Simulation summary

DFT-r2SCAN predicts that triclinic B3BaPt6 in P1, #1 has a Drude plasma energy ħΩ_p of 3.11 eV, an rms band velocity at the Fermi level of 4.73 ×10⁵ m/s, a ρλ of 25.9 ×10⁻¹⁶ Ω m², a minimum plasma frequency of 2.38 eV, a Drude plasma energy (maximum over directions) of 3.95 eV and a product of resistivity and electron mean free path along the most favourable axis of 16.5 ×10⁻¹⁶ Ω m².
DFT-r2SCAN gives Ca5Ga9 in Cmcm a Drude plasma energy ħΩ_p of 2.47 eV, an rms band velocity at the Fermi level of 4.85 ×10⁵ m/s, a ρλ of 40.8 ×10⁻¹⁶ Ω m², a minimum plasma frequency of 1.75 eV, a Drude plasma energy (maximum over directions) of 3.26 eV and a product of resistivity and electron mean free path along the most favourable axis of 24.9 ×10⁻¹⁶ Ω m².
r2SCAN+U predicts that SrCoO3 in R-3m has a Drude plasma energy ħΩ_p of 3.62 eV, an rms band velocity at the Fermi level of 4.83 ×10⁵ m/s, a minimum plasma frequency of 3.61 eV and a Drude plasma energy (maximum over directions) of 3.65 eV.
DFT-r2SCAN gives trigonal Ca2Cu4GeSi in P-3m1, #164 a Drude plasma energy ħΩ_p of 5.16 eV, an rms band velocity at the Fermi level of 7.69 ×10⁵ m/s, a ρλ of 15.1 ×10⁻¹⁶ Ω m², a minimum plasma frequency of 3.22 eV, a Drude plasma energy (maximum over directions) of 5.90 eV and a product of resistivity and electron mean free path along the most favourable axis of 12.1 ×10⁻¹⁶ Ω m².
DFT-r2SCAN predicts that cubic Fe4PtW in F-43m, #216 has a Drude plasma energy ħΩ_p of 3.65 eV, an rms band velocity at the Fermi level of 3.11 ×10⁵ m/s, a ρλ of 12.0 ×10⁻¹⁶ Ω m² and a degree of spin polarization of the current of 4 %.
DFT-r2SCAN predicts that hexagonal ordered ScTe0.5Se0.5 in P-6m2, #187 has a Drude plasma energy ħΩ_p of 2.77 eV, an rms band velocity at the Fermi level of 3.49 ×10⁵ m/s, a ρλ of 23.5 ×10⁻¹⁶ Ω m², a minimum plasma frequency of 2.62 eV, a Drude plasma energy (maximum over directions) of 3.04 eV and a product of resistivity and electron mean free path along the most favourable axis of 18.6 ×10⁻¹⁶ Ω m².
DFT-r2SCAN predicts that orthorhombic AgAu4 in Immm, #71 has a Drude plasma energy ħΩ_p of 8.22 eV, an rms band velocity at the Fermi level of 13.0 ×10⁵ m/s, a ρλ of 9.75 ×10⁻¹⁶ Ω m², a minimum plasma frequency of 7.99 eV, a Drude plasma energy (maximum over directions) of 8.51 eV and a product of resistivity and electron mean free path along the most favourable axis of 8.85 ×10⁻¹⁶ Ω m².
DFT-r2SCAN predicts that tetragonal Ba2Ga3GeNi4 in P-4m2, #115 has a Drude plasma energy ħΩ_p of 4.13 eV, an rms band velocity at the Fermi level of 4.46 ×10⁵ m/s, a ρλ of 13.4 ×10⁻¹⁶ Ω m², a minimum plasma frequency of 2.40 eV, a Drude plasma energy (maximum over directions) of 4.77 eV and a product of resistivity and electron mean free path along the most favourable axis of 10.2 ×10⁻¹⁶ Ω m².
DFT-r2SCAN gives Sc4Co2CuZn in R-3m a Drude plasma energy ħΩ_p of 4.49 eV, an rms band velocity at the Fermi level of 4.62 ×10⁵ m/s, a ρλ of 12.2 ×10⁻¹⁶ Ω m², a minimum plasma frequency of 4.33 eV, a Drude plasma energy (maximum over directions) of 4.57 eV and a product of resistivity and electron mean free path along the most favourable axis of 11.6 ×10⁻¹⁶ Ω m².
DFT-r2SCAN gives tetragonal Ga2Ge2La in I4/mmm, #139 a Drude plasma energy ħΩ_p of 6.32 eV, an rms band velocity at the Fermi level of 9.29 ×10⁵ m/s, a ρλ of 12.6 ×10⁻¹⁶ Ω m², a minimum plasma frequency of 2.68 eV, a Drude plasma energy (maximum over directions) of 7.50 eV and a product of resistivity and electron mean free path along the most favourable axis of 9.37 ×10⁻¹⁶ Ω m².
DFT-r2SCAN gives Hf3ZrCu2 in P4mm a Drude plasma energy ħΩ_p of 3.38 eV, an rms band velocity at the Fermi level of 4.13 ×10⁵ m/s, a ρλ of 19.3 ×10⁻¹⁶ Ω m², a minimum plasma frequency of 2.70 eV, a Drude plasma energy (maximum over directions) of 3.67 eV and a product of resistivity and electron mean free path along the most favourable axis of 15.9 ×10⁻¹⁶ Ω m².
DFT-r2SCAN predicts that cubic Hf2NiS4 in Fd-3m, #227 has a Drude plasma energy ħΩ_p of 1.14 eV, an rms band velocity at the Fermi level of 2.30 ×10⁵ m/s and a ρλ of 92.8 ×10⁻¹⁶ Ω m².
DFT-r2SCAN predicts that CeAsOSe2 in P21/m has a Drude plasma energy ħΩ_p of 2.15 eV, an rms band velocity at the Fermi level of 2.24 ×10⁵ m/s, a ρλ of 55.6 ×10⁻¹⁶ Ω m², a minimum plasma frequency of 0.19 eV, a Drude plasma energy (maximum over directions) of 3.20 eV and a product of resistivity and electron mean free path along the most favourable axis of 33.1 ×10⁻¹⁶ Ω m².
DFT-r2SCAN predicts that tetragonal Ag12GaSn3 in P4/mmm, #123 has a Drude plasma energy ħΩ_p of 7.22 eV, an rms band velocity at the Fermi level of 11.0 ×10⁵ m/s, a ρλ of 10.7 ×10⁻¹⁶ Ω m², a minimum plasma frequency of 6.54 eV, a Drude plasma energy (maximum over directions) of 7.54 eV and a product of resistivity and electron mean free path along the most favourable axis of 9.95 ×10⁻¹⁶ Ω m².
DFT-r2SCAN predicts that trigonal Ag2HfScSn2 in P3m1, #156 has a Drude plasma energy ħΩ_p of 2.91 eV, an rms band velocity at the Fermi level of 4.20 ×10⁵ m/s, a ρλ of 25.1 ×10⁻¹⁶ Ω m², a minimum plasma frequency of 2.77 eV, a Drude plasma energy (maximum over directions) of 3.16 eV and a product of resistivity and electron mean free path along the most favourable axis of 22.2 ×10⁻¹⁶ Ω m².
DFT-r2SCAN gives tetragonal Al3Au4La2Zn in P-4m2, #115 a Drude plasma energy ħΩ_p of 4.16 eV, an rms band velocity at the Fermi level of 4.75 ×10⁵ m/s, a ρλ of 14.6 ×10⁻¹⁶ Ω m², a minimum plasma frequency of 2.47 eV, a Drude plasma energy (maximum over directions) of 4.79 eV and a product of resistivity and electron mean free path along the most favourable axis of 11.2 ×10⁻¹⁶ Ω m².